Computed values

MgAg5Zn6 (Immm) / r²SCAN / energy above hull: 42 meV/atom / cohesive energy: 2.11 eV/atom / states at Fermi level: 0.24 per eV per atom / unenhanced Sommerfeld coefficient: 6.7 mJ/(mol K²) / density: 8.42 g/cm³